First-principles data

formula & space group & functional & remark & result \\
\hline
tetragonal SrCuPtGe2 & I-4m2 & DFT (r2SCAN) & - & unit-cell volume 192.8 Å³; number of atoms in the cell 10 \\
rhombohedral TaW2N3 & R32 & hybrid DFT (HSE06) & - & unit-cell volume (hexagonal axes, Z = 3) 184.3 Å³; volume per atom 10.24 Å³ \\
monoclinic InCdBiBr4Cl2 & C2 & hybrid DFT (HSE06) & - & unit-cell volume (Z = 2) 646.5 Å³ \\
rhombohedral K4CdSbP & R3m & DFT (r2SCAN) & - & unit-cell volume (hexagonal axes) 850.3 Å³; number of atoms in the cell 21 \\
TiTa2Cu & P4mm & PET-OMat-S (machine-learned potential) & - & unit-cell volume (4 atoms) 65.72 Å³ \\
tetragonal Y4N3 & I4/mmm & DFT (r2SCAN) & - & unit-cell volume 237.7 Å³; number of atoms in the cell 14 \\
rhombohedral CaSc2NbO6 & R32 & DFT-PBEsol & - & unit-cell volume (hexagonal axes) 363.8 Å³; number of atoms in the cell 30 \\
rhombohedral ordered GeS0.25Te0.75 & R3m & DFT (r2SCAN) & - & unit-cell volume (hexagonal axes, 24 atoms) 636.2 Å³; volume per atom 26.51 Å³ \\
monoclinic HfPtS4 & P2/m & PBE+D3(BJ) & - & unit-cell volume (6 atoms) 118.8 Å³ \\
triclinic RbN & P-1 & DFT (r2SCAN) & - & unit-cell volume (Z = 16) 1211 Å³ \\
monoclinic Mg2CuGaSe4 & C2 & DFT (r2SCAN) & - & unit-cell volume 383.3 Å³; number of atoms in the cell 16 \\
rhombohedral manganese orthotellurate (Mn3TeO6) & R-3 & DFT-PBEsol & not the ground state & unit-cell volume (hexagonal axes, Z = 6) 721.2 Å³ \\
orthorhombic lanthanum nitride (LaN) & Pmmn & r2SCAN+rVV10 & - & unit-cell volume 74.08 Å³; number of formula units Z 2 \\
monoclinic AlGaTa2O8 & Cm & DFT-PBEsol & - & unit-cell volume (24 atoms) 289.3 Å³ \\
tetragonal ordered Zr0.5Hf0.5Se2 & P4/mmm & DFT-PBEsol & - & unit-cell volume (6 atoms) 136.7 Å³ \\
tetragonal RhPdGa2 & P4/mmm & DFT (r2SCAN) & - & unit-cell volume 56.24 Å³; number of formula units Z 1 \\